At the r2SCAN+D3(BJ) level, antimony telluride in C2/m shows a cell volume V (10 atoms) of 327.8 Å³.